DFT results

- CsP₃O₈ [P3̄, No. 147]: r2SCAN shifted to the HSE06 gap refractive index at 589 nm (across c) 1.61, refractive index at 589 nm (along c) 1.63
- Rh (100) on top of Hg₂GeSe₄ (001): r2SCAN+rVV10 (remark: this method failed a lab check: work of separation) work of separation 2.39 J/m²
- Bi₃Fe₂ [R3̄c, No. 167]: r2SCAN log moment slope with log volume 0.72, hydrostatic bulk modulus 56.2 GPa
- Y₂Ge₃N₄ [Imm2, No. 44]: r2SCAN density 5.77 g/cm³, cohesive energy 4.93 eV/atom, states at Fermi level 0.235 per eV per atom
- CoMgF₅ [Immm, No. 71]: r2SCAN+U electron density of states mass 27 m_e, effective density of conduction states at 300 K 3.5e+21 per cm³, distance to the next conduction band of its spin 0.00 eV, hole mass 7.5 m_e, hole density of states mass 14 m_e, effective density of valence states at 300 K 1.4e+21 per cm³
- Ni₄CeB [P6/mmm, No. 191]: r2SCAN nearest neighbours (Ni–B) 2.04 Å, nearest neighbours (Ni–Ni) 2.48 Å, nearest neighbours (Ce–B) 2.86 Å, nearest neighbours (Ce–Ni) 2.86 Å
- Ba4SeS3 [P2/m]: r2SCAN+rVV10 bulk over shear modulus 1.92, longitudinal sound speed 4.01 km/s, transverse sound speed 2.22 km/s, mean sound speed 2.47 km/s, Debye temperature 230 K, minimum lattice thermal conductivity 0.46 W/(m K)
- CrCsTe₂ [R3m, No. 160]: PBEsol (remark: without LO-TO splitting) highest zone-center phonon 217 cm-1